Simulation summary

C₇H₁₀N₂O₆ in P2₁
functional: r²SCAN+rVV10
convex hull distance ΔE_hull: 189 meV/atom
cohesion energy: 4.74 eV/atom
calculated density: 1.66 g/cm^3

BrCl₆Nb₃S in P3m1
functional: r²SCAN+rVV10
convex hull distance ΔE_hull: 0.0 meV/atom
cohesion energy: 4.57 eV/atom
calculated density: 4.04 g/cm^3

C₁₄H₉CuN₆S in Ama2
functional: r²SCAN+rVV10
convex hull distance ΔE_hull: 235 meV/atom
cohesion energy: 5.26 eV/atom
calculated density: 1.81 g/cm^3

C₂₀H₁₆Br₂ in P-1
functional: r²SCAN+rVV10
convex hull distance ΔE_hull: 137 meV/atom
cohesion energy: 5.13 eV/atom
calculated density: 1.79 g/cm^3

H₃O₇UV in P2₁/c
functional: r²SCAN+rVV10
convex hull distance ΔE_hull: 12 meV/atom
cohesion energy: 5.36 eV/atom
calculated density: 4.92 g/cm^3
heat of formation with spin-orbit effects included: -2.216 eV/atom

CeCu₂Rb₂Se₄ in C2/m
functional: r²SCAN+rVV10
convex hull distance ΔE_hull: 0.0 meV/atom
cohesion energy: 4.06 eV/atom
calculated density: 5.34 g/cm^3

F₃Mn₂O in Cmcm
functional: r²SCAN+U
convex hull distance ΔE_hull: 50 meV/atom
calculated density: 4.20 g/cm^3

AlLa₂O₆V in P2₁/c
functional: r²SCAN+U
convex hull distance ΔE_hull: 9 meV/atom
calculated density: 6.50 g/cm^3

C20H24N2O14Rb2 in P-1
functional: r²SCAN+rVV10
convex hull distance ΔE_hull: 116 meV/atom
cohesion energy: 4.89 eV/atom
calculated density: 1.92 g/cm^3

C₂₆H₃₁N₃O₆ in P1
functional: r²SCAN+rVV10
convex hull distance ΔE_hull: 176 meV/atom
cohesion energy: 4.84 eV/atom
calculated density: 1.35 g/cm^3

KAsOF4 in P21/c
functional: DFT (r2SCAN)
convex hull distance ΔE_hull: 0.0 meV/atom
cohesion energy: 3.88 eV/atom
calculated density: 3.45 g/cm^3

AtLiO₃ in P6₃
functional: DFT (r2SCAN)
convex hull distance ΔE_hull: 26 meV/atom
calculated density: 6.99 g/cm^3
heat of formation with spin-orbit effects included: -0.881 eV/atom

F₆KSe in R-3m
functional: DFT (r2SCAN)
convex hull distance ΔE_hull: 48 meV/atom
cohesion energy: 3.15 eV/atom
calculated density: 3.27 g/cm^3

NiTi3Sn2(PO4)6 in R3
functional: r²SCAN+U
convex hull distance ΔE_hull: 4 meV/atom
calculated density: 3.59 g/cm^3
heat of formation with spin-orbit effects included: -2.558 eV/atom

ZrBr4 in P2/c
functional: r²SCAN+rVV10
convex hull distance ΔE_hull: 0.0 meV/atom
cohesion energy: 3.96 eV/atom
calculated density: 4.25 g/cm^3
measured: ZrBr4 (Pa-3): cohesive energy 3.75 eV per atom (heats of formation), density 3.98 g/cm³

CdMnH2F8 in C2/m
functional: r²SCAN+U+rVV10
convex hull distance ΔE_hull: 60 meV/atom
calculated density: 3.81 g/cm^3

AlCrO₆Ta in P4₂nm
functional: r²SCAN+U
convex hull distance ΔE_hull: 59 meV/atom
calculated density: 6.56 g/cm^3
heat of formation with spin-orbit effects included: -2.837 eV/atom

HgI₃LiSn in P2₁/m
functional: r²SCAN+rVV10
convex hull distance ΔE_hull: 82 meV/atom
cohesion energy: 2.33 eV/atom
calculated density: 5.21 g/cm^3
heat of formation with spin-orbit effects included: -0.606 eV/atom

Br₆K₂PuRb in P2₁/c
functional: r²SCAN+rVV10
convex hull distance ΔE_hull: 43 meV/atom
cohesion energy: 3.50 eV/atom
calculated density: 4.02 g/cm^3
heat of formation with spin-orbit effects included: -1.956 eV/atom

CaCl₅KTl₂ in Cmc2₁
functional: r²SCAN+rVV10
convex hull distance ΔE_hull: 70 meV/atom
cohesion energy: 3.53 eV/atom
calculated density: 3.97 g/cm^3
heat of formation with spin-orbit effects included: -1.893 eV/atom

Ba₄Mn₂O₇ in Cmce
functional: r²SCAN+U
convex hull distance ΔE_hull: 0.0 meV/atom
calculated density: 6.04 g/cm^3

O₈P₂RbSb in P-3
functional: DFT (r2SCAN)
convex hull distance ΔE_hull: 0.0 meV/atom
cohesion energy: 4.91 eV/atom
calculated density: 3.72 g/cm^3
heat of formation with spin-orbit effects included: -2.178 eV/atom

Y3Sc3RhSi2 in Amm2
functional: DFT (r2SCAN)
convex hull distance ΔE_hull: 11 meV/atom
cohesion energy: 5.08 eV/atom
calculated density: 4.57 g/cm^3

C₅H₄CdN₁₀ in P-1
functional: r²SCAN+rVV10
convex hull distance ΔE_hull: 318 meV/atom
cohesion energy: 4.68 eV/atom
calculated density: 2.37 g/cm^3

Ba₃O₁₁Sc₂Zn₅ in F-43m
functional: DFT (r2SCAN)
convex hull distance ΔE_hull: 0.0 meV/atom
cohesion energy: 5.05 eV/atom
calculated density: 5.72 g/cm^3

Br₈NpPb₂Rb in P2/m
functional: r²SCAN+rVV10
convex hull distance ΔE_hull: 88 meV/atom
cohesion energy: 3.43 eV/atom
calculated density: 5.07 g/cm^3
heat of formation with spin-orbit effects included: -1.377 eV/atom

Cl₈RaSr₃ in I4/mmm
functional: r²SCAN+rVV10
convex hull distance ΔE_hull: 25 meV/atom
cohesion energy: 4.42 eV/atom
calculated density: 3.60 g/cm^3
heat of formation with spin-orbit effects included: -2.916 eV/atom

CsSe₂TbTeZn in Cmcm
functional: r²SCAN+rVV10
remark: 4f levels left out
convex hull distance ΔE_hull: 20 meV/atom
calculated density: 5.40 g/cm^3
heat of formation with spin-orbit effects included: -1.521 eV/atom

Ca₃S₂Te in P-3m1
functional: r²SCAN+rVV10
convex hull distance ΔE_hull: 46 meV/atom
cohesion energy: 4.80 eV/atom
calculated density: 3.37 g/cm^3
heat of formation with spin-orbit effects included: -2.250 eV/atom

dehydrated natrolite (Al₂Na₂O₁₀Si₃) in C2
functional: DFT (r2SCAN)
convex hull distance ΔE_hull: 45 meV/atom
cohesion energy: 5.99 eV/atom
calculated density: 2.69 g/cm^3

K₃Pr₂Se₆Tb in C2/m
functional: r²SCAN+rVV10
remark: 4f levels left out
convex hull distance ΔE_hull: 3 meV/atom
calculated density: 4.73 g/cm^3

B₂O₆PbZn₂ in Pccn
functional: DFT (r2SCAN)
convex hull distance ΔE_hull: 4 meV/atom
cohesion energy: 5.24 eV/atom
calculated density: 5.13 g/cm^3
heat of formation with spin-orbit effects included: -2.010 eV/atom